At the DFT-r2SCAN level, Ti6Ni5Rh (C2/m) shows a magnetic moment of 2.06 μB per formula unit.

According to r²SCAN0, Cs2Hf3O6(O2) (P2_1/m) has a magnetic moment of 0.00 μB per formula unit.

According to DFT-HSE06, ErLuV2O8 (I-4) (remark: another spin order may be lower) has a magnetic moment of 3.0 μB per formula unit.

At the DFT-r2SCAN level, InBH4 (F-43m) shows a magnetic moment of 0.00 μB per formula unit.

At the DFT-r2SCAN level, CaMg3S4 (R-3m) shows a magnetic moment of 0.00 μB per formula unit.

According to DFT-HSE06, Bi2SnTe4 (R-3m) has a magnetic moment of 0.00 μB per formula unit.

According to r²SCAN+U, Li8Ni19O27 (R3m) (remark: the magnetic order is undecided) has a magnetic moment of 30.00 μB per formula unit.

At the DFT-r2SCAN level, BaAc2O4 (Cmcm) shows a magnetic moment of 0.00 μB per formula unit.

According to DFT-PBEsol, BaNb3O6 (P-62m) has a magnetic moment of 0.00 μB per formula unit.

At the DFT-r2SCAN level, Nb2NiSi2 (Cm) shows a magnetic moment of 0.00 μB per formula unit.

At the r²SCAN0 level, Na2Ti2As2O (I4/mmm) shows a magnetic moment of 2.00 μB per formula unit.

According to DFT-r2SCAN, YPd2Al3 (P6/mmm) has a magnetic moment of 0.00 μB per formula unit.

According to DFT-PBEsol, MnFe11Ir4 (Pm-3m) (remark: another spin order may be lower) has a magnetic moment of 34.92 μB per formula unit.

At the DFT-HSE06 level, Sn3GeO5 (P2_1) shows a magnetic moment of 0.00 μB per formula unit.

According to DFT-r2SCAN, Mo3CrRh4 (I4/mmm) has a magnetic moment of 0.00 μB per formula unit.

According to r²SCAN+U, LiCuO2 (P2_1/c) has a magnetic moment of 0.00 μB per formula unit.

At the DFT-r2SCAN level, NdTh2As4 (I-42d) (remark: 4f moments left out) shows a magnetic moment of 0.00 μB per formula unit.

At the r²SCAN+rVV10 level, Cs2Ce2TeS3 (P3m1) shows a magnetic moment of 2.0 μB per formula unit.

At the DFT-r2SCAN level, ErTiSb (I4/mmm) (remark: 4f moments left out) shows a magnetic moment of 0.00 μB per formula unit.

At the DFT-HSE06 level, Li8Nb2O9 (P-1) shows a magnetic moment of 0.00 μB per formula unit.

According to vdW-DF2, CaIrPtO6 (P312) (remark: another spin order may be lower) has a magnetic moment of 2.94 μB per formula unit.

At the MGGAC level, CaMnCl4 (P2/m) (remark: other calculations of this phase find no net moment) shows a magnetic moment of 5.00 μB per formula unit.

According to DFT-PBEsol, RuNi2Cu2 (I4/mmm) (remark: another spin order may be lower) has a magnetic moment of 1.15 μB per formula unit.

At the DFT-HSE06 level, Ce2CoZrO6 (Fm-3m) (remark: another spin order may be lower) shows a magnetic moment of 2.94 μB per formula unit.

At the r²SCAN+U level, Rb2Ni2TeO6 (C2/m) shows a magnetic moment of 0.00 μB per formula unit.

At the revPBE level, RuV2NbO8 (Cmmm) (remark: another spin order may be lower) shows a magnetic moment of 0.97 μB per formula unit.

According to DFT-r2SCAN, Te2S (C2) has a magnetic moment of 0.00 μB per formula unit.

According to DFT-PBEsol, Mn3Ge2 (R-3m) (remark: other calculations of this phase find no net moment) has a magnetic moment of 3.06 μB per formula unit.

According to DFT-PBE, ScCrInC (P-6m2) (remark: another spin order may be lower) has a magnetic moment of 1.37 μB per formula unit.

At the DFT-PBE level, Cs4RbAu5 (I4/m) shows a magnetic moment of 0.00 μB per formula unit.

According to DFT-r2SCAN, perovskite CaRhO3 has a magnetic moment of 1.0 μB per formula unit.

At the r²SCAN+rVV10 level, La2Ni2Te5 (C2) (remark: the magnetic order is undecided) shows a magnetic moment of 0.10 μB per formula unit.